Calculated properties

Calculations on BeCu₂GeS₄ (I-42m, #121) with r2SCAN yield a bulk over shear modulus of 2.03, a longitudinal sound speed of 6.00 km/s, a transverse sound speed of 3.27 km/s, a mean sound speed of 3.65 km/s, a Debye temperature of 422 K and a minimum lattice thermal conductivity of 1.0 W/(m K). With r²SCAN+rVV10, we obtain for Sr₅Sb₂OS (P4/mmm, #123) a bulk over shear modulus of 1.49, a longitudinal sound speed of 4.45 km/s, a transverse sound speed of 2.65 km/s, a mean sound speed of 2.93 km/s, a Debye temperature of 280 K and a minimum lattice thermal conductivity of 0.56 W/(m K).